Cu2RhO2F (C2/m)
functional: DFT-r2SCAN
formation energy per atom: -0.77 eV/atom

Mg4ZrAg5 (P4/mmm)
functional: DFT-r2SCAN
formation energy per atom: -0.17 eV/atom